{"compound": "GaGeO₃", "space_group": "No. 162", "system": "free holes", "method": "HSE06+SOC", "thermopower S with 1e+18 carriers/cm³ at 600 K [μV/K]": 690, "thermopower S with 1e+19 carriers/cm³ at 600 K [μV/K]": 493, "thermopower S with 1e+20 carriers/cm³ at 600 K [μV/K]": 300, "thermopower S with 1e+21 carriers/cm³ at 600 K [μV/K]": 138}
{"compound": "ordered BaTe₀.₅Se₀.₅", "space_group": "No. 59", "system": "free holes", "method": "r2SCAN+SOC", "thermopower S with 1e+18 carriers/cm³ at 600 K [μV/K]": 613, "thermopower S with 1e+19 carriers/cm³ at 600 K [μV/K]": 417, "thermopower S with 1e+20 carriers/cm³ at 600 K [μV/K]": 236, "thermopower S with 1e+21 carriers/cm³ at 600 K [μV/K]": 94}
{"compound": "SmBi₂O₄Cl", "space_group": "No. 123", "system": "conduction electrons", "method": "r2SCAN+SOC", "thermopower S with 1e+18 carriers/cm³ at 600 K [μV/K]": -444, "thermopower S with 1e+19 carriers/cm³ at 600 K [μV/K]": -251, "thermopower S with 1e+20 carriers/cm³ at 600 K [μV/K]": -93}
{"compound": "NaNdS₂", "space_group": "No. 166", "system": "free holes", "method": "r2SCAN+SOC", "thermopower S with 1e+18 carriers/cm³ at 600 K [μV/K]": 736, "thermopower S with 1e+19 carriers/cm³ at 600 K [μV/K]": 538, "thermopower S with 1e+20 carriers/cm³ at 600 K [μV/K]": 341, "thermopower S with 1e+21 carriers/cm³ at 600 K [μV/K]": 161}
{"compound": "AgCO₂", "space_group": "No. 14", "system": "free holes", "method": "r2SCAN+SOC", "thermopower S with 1e+18 carriers/cm³ at 600 K [μV/K]": 832, "thermopower S with 1e+19 carriers/cm³ at 600 K [μV/K]": 633, "thermopower S with 1e+20 carriers/cm³ at 600 K [μV/K]": 435, "thermopower S with 1e+21 carriers/cm³ at 600 K [μV/K]": 235}
{"compound": "Ag₃Rh(PO₄)₂", "space_group": "No. 12", "system": "conduction electrons", "method": "r2SCAN+SOC", "thermopower S with 1e+18 carriers/cm³ at 600 K [μV/K]": -637, "thermopower S with 1e+19 carriers/cm³ at 600 K [μV/K]": -442, "thermopower S with 1e+20 carriers/cm³ at 600 K [μV/K]": -271, "thermopower S with 1e+21 carriers/cm³ at 600 K [μV/K]": -144}
{"compound": "soluble anhydrite (CaSO₄)", "space_group": "No. 180", "system": "conduction electrons", "method": "HSE06+SOC", "thermopower S with 1e+18 carriers/cm³ at 600 K [μV/K]": -524, "thermopower S with 1e+19 carriers/cm³ at 600 K [μV/K]": -328, "thermopower S with 1e+20 carriers/cm³ at 600 K [μV/K]": -147}
{"compound": "LiYbBi", "space_group": "No. 62", "system": "conduction electrons", "method": "r2SCAN+SOC", "remark": "The undoped crystal's own electrons and holes change the coefficient by 10 μV/K or more up to 10²⁰ per cm³ at 300 K, up to 10²¹ at 600 K and up to 10²¹ at 900 K, and the second set's often at heavier doping and lower temperature too. Those values hang on the overlap, and on giving electrons and holes the same relaxation time. r2SCAN can close a real gap", "thermopower S with 1e+18 carriers/cm³ at 600 K [μV/K]": -75, "thermopower S with 1e+19 carriers/cm³ at 600 K [μV/K]": -75, "thermopower S with 1e+20 carriers/cm³ at 600 K [μV/K]": -74, "thermopower S with 1e+21 carriers/cm³ at 600 K [μV/K]": -64}
{"compound": "YAlO₃", "space_group": "No. 62", "system": "conduction electrons", "method": "HSE06+SOC", "thermopower S with 1e+18 carriers/cm³ at 600 K [μV/K]": -701, "thermopower S with 1e+19 carriers/cm³ at 600 K [μV/K]": -502, "thermopower S with 1e+20 carriers/cm³ at 600 K [μV/K]": -305, "thermopower S with 1e+21 carriers/cm³ at 600 K [μV/K]": -126}
{"compound": "GeTe₂", "space_group": "No. 122", "system": "free holes", "method": "r2SCAN+SOC", "remark": "The undoped crystal's own electrons and holes change the coefficient by 10 μV/K or more up to 10¹⁹ per cm³ at 600 K and up to 10²⁰ at 900 K, and the second set's often at heavier doping and lower temperature too. Those values, of which some even have their sign reversed, hang on the gap, and on giving electrons and holes the same relaxation time. r2SCAN usually makes a gap too narrow. HSE06 gives these bands a gap of 0.61 eV", "thermopower S with 1e+18 carriers/cm³ at 600 K [μV/K]": 23, "thermopower S with 1e+19 carriers/cm³ at 600 K [μV/K]": 256, "thermopower S with 1e+20 carriers/cm³ at 600 K [μV/K]": 173, "thermopower S with 1e+21 carriers/cm³ at 600 K [μV/K]": 85}
{"compound": "LaOSe", "space_group": "No. 64", "system": "conduction electrons", "method": "HSE06+SOC", "thermopower S with 1e+18 carriers/cm³ at 600 K [μV/K]": -756, "thermopower S with 1e+19 carriers/cm³ at 600 K [μV/K]": -558, "thermopower S with 1e+20 carriers/cm³ at 600 K [μV/K]": -359, "thermopower S with 1e+21 carriers/cm³ at 600 K [μV/K]": -158}
{"compound": "Ca₂P₂Se₆", "space_group": "No. 14", "system": "conduction electrons", "method": "r2SCAN+SOC", "thermopower S with 1e+18 carriers/cm³ at 600 K [μV/K]": -711, "thermopower S with 1e+19 carriers/cm³ at 600 K [μV/K]": -512, "thermopower S with 1e+20 carriers/cm³ at 600 K [μV/K]": -317, "thermopower S with 1e+21 carriers/cm³ at 600 K [μV/K]": -134}
{"compound": "In₃AsTeSe₂", "space_group": "No. 8", "system": "conduction electrons", "method": "HSE06+SOC", "thermopower S with 1e+18 carriers/cm³ at 600 K [μV/K]": -319, "thermopower S with 1e+19 carriers/cm³ at 600 K [μV/K]": -145, "thermopower S with 1e+20 carriers/cm³ at 600 K [μV/K]": -55}
{"compound": "sulvanite-type Cu₃TaS₄", "space_group": "No. 215", "system": "free holes", "method": "HSE06+SOC", "thermopower S with 1e+18 carriers/cm³ at 600 K [μV/K]": 690, "thermopower S with 1e+19 carriers/cm³ at 600 K [μV/K]": 492, "thermopower S with 1e+20 carriers/cm³ at 600 K [μV/K]": 299, "thermopower S with 1e+21 carriers/cm³ at 600 K [μV/K]": 127}
{"compound": "Sr₂Zn₂As₃", "space_group": "No. 12", "system": "conduction electrons", "method": "r2SCAN+SOC", "remark": "The undoped crystal's own electrons and holes change the coefficient by 10 μV/K or more up to 10¹⁹ per cm³ at 600 K and up to 10²⁰ at 900 K, and the second set's often at heavier doping and lower temperature too. Those values hang on the gap, and on giving electrons and holes the same relaxation time. r2SCAN usually makes a gap too narrow. HSE06 gives these bands a gap of 0.65 eV", "thermopower S with 1e+18 carriers/cm³ at 600 K [μV/K]": -116, "thermopower S with 1e+19 carriers/cm³ at 600 K [μV/K]": -300, "thermopower S with 1e+20 carriers/cm³ at 600 K [μV/K]": -153, "thermopower S with 1e+21 carriers/cm³ at 600 K [μV/K]": -21}
{"compound": "BaAg₂SnSe₂S₂", "space_group": "No. 5", "system": "free holes", "method": "HSE06+SOC", "thermopower S with 1e+18 carriers/cm³ at 600 K [μV/K]": 477, "thermopower S with 1e+19 carriers/cm³ at 600 K [μV/K]": 282, "thermopower S with 1e+20 carriers/cm³ at 600 K [μV/K]": 114}